VCr$_{2}$Co$_{6}$Al$_{3}$ (#71) by PET-OMat-S (machine-learned potential) => formation energy from the elements -0.32 eV atom⁻¹